When VW3(PO4)6 in P1 is calculated with r²SCAN+U, the m(V) is 1.54 Bohr magnetons. When tetragonal AlFe₅Hf₂B₂ in P4/mbm, #127 is calculated with r2SCAN, the m(Hf) is -0.22 Bohr magnetons, the m(Al) is -0.06 Bohr magnetons and the m(B) is -0.12 Bohr magnetons. We ran r2SCAN on Ca4RhO6 in R-3c and found that its m(Rh) is 0.51 Bohr magnetons. We ran r²SCAN+U on Li3Ni5OF11 in P1 and found that its m(O) is 0.06 Bohr magnetons. We ran r2SCAN on cubic Mg₄Ag₃F₁₂ in Im3̄, #204 and found that its m(Ag) is 0.23 Bohr magnetons. We ran r²SCAN+U on NaCeIn2Cl6 in C2/m and found that its m(Ce) is 0.99 Bohr magnetons.